{"formula": "VW8", "sg": "#139", "xc": "HISS", "theoretical bandgap [eV]": 0.0}
{"formula": "C8H12CuN4O6V2", "sg": "#14", "xc": "HSE06", "theoretical bandgap [eV]": 3.1}
{"formula": "In8SnPb", "sg": "#12", "xc": "HSE12", "theoretical bandgap [eV]": 0.0}
{"formula": "Pt2Al3", "sg": "P-3m1", "xc": "HISS", "theoretical bandgap [eV]": 0.0}